Calculated properties

double perovskite NbYSr2O6
functional: r2SCANh
cell volume: 280.0 Å³
number of formula units Z: 2
volume per atom: 14.00 Å³

rhombohedral LuNaS2 (R-3m, #166)
functional: DFT-r2SCAN
cell volume (hexagonal axes): 259.2 Å³
number of atoms in the cell: 12

cubic AuSc32Sb31 (Im-3m, #229)
functional: DFT-PBEsol
cell volume (128 atoms): 2899 Å³

RhSi2 (Fm-3m)
functional: DFT-HSE06
cell volume (Z = 4): 177.5 Å³

rhombohedral BiSbTe3 (R3m, #160)
functional: PBE+D3(BJ)
cell volume (hexagonal axes, 15 atoms): 487.8 Å³

monoclinic Mg3S2Se (Cc, #9)
functional: SevenNet-l3i5 (machine-learned potential)
cell volume: 583.6 Å³
number of atoms in the cell: 24

monoclinic C10H10I4N2Zn (P21/c, #14)
functional: HSE06+D3(BJ)
remark: doubtful: the cell isn't fully relaxed
cell volume (108 atoms): 1674 Å³

orthorhombic MnMgO3 (Cmcm, #63)
functional: DFT-PBEsol
remark: not the ground state
cell volume (20 atoms): 270.2 Å³

AgGaTe2 (I-42d)
functional: DFT-r2SCAN
cell volume (Z = 4): 490.3 Å³

tetragonal V2CuLaO7Cl (P4/mmm, #123)
functional: DFT-PBEsol
cell volume (Z = 1): 152.5 Å³
volume per atom: 12.70 Å³

Rb3TaSe4 (I-43m)
functional: AM05
cell volume (16 atoms): 588.2 Å³
volume per atom: 36.76 Å³

rhombohedral PbSrS2 (R-3m, #166)
functional: DFT-PBEsol
cell volume (hexagonal axes, Z = 3): 315.4 Å³
volume per atom: 26.28 Å³

NiPd5Si3 (I-4m2)
functional: DFT-PBEsol
cell volume: 262.8 Å³
number of atoms in the cell: 18

trigonal Hg8Mg9Br18 (P-3m1, #164)
functional: DFT-r2SCAN
cell volume (Z = 1): 1114 Å³
volume per atom: 31.83 Å³

pyrochlore Zr2Y2O7
functional: PET-OMat-S+D3(BJ) (machine-learned potential)
cell volume: 1153 Å³
number of formula units Z: 8

tetragonal ZnAgH2 (P4/mmm, #123)
functional: SCAN
cell volume (Z = 1): 45.31 Å³
volume per atom: 11.33 Å³

hexagonal CuRb4AsBr3 (P-6m2, #187)
functional: PET-OMat-S (machine-learned potential)
cell volume: 394.4 Å³
number of formula units Z: 1

HfGeO4 (I41/a)
functional: r2SCAN+rVV10
cell volume (24 atoms): 246.0 Å³
volume per atom: 10.25 Å³

h-BN-type MgO
functional: DFT-PBE
cell volume (Z = 2): 45.32 Å³

tetragonal IrRuLaP2 (P4/nmm, #129)
functional: DFT-r2SCAN
cell volume: 169.8 Å³
number of atoms in the cell: 10
volume per atom: 16.98 Å³

tetragonal Al2Co5Ti3 (P4/mmm, #123)
functional: SevenNet-0 (machine-learned potential)
cell volume: 126.6 Å³
number of formula units Z: 1

Sc3RhIn2 (P4/mmm)
functional: DFT-r2SCAN
cell volume: 122.6 Å³
number of atoms in the cell: 6

orthorhombic WHfO4 (Cmmm, #65)
functional: DFT-PBEsol
cell volume (Z = 2): 141.9 Å³
volume per atom: 11.83 Å³

rock-salt CaTe
functional: DFT (LDA)
cell volume (8 atoms): 240.8 Å³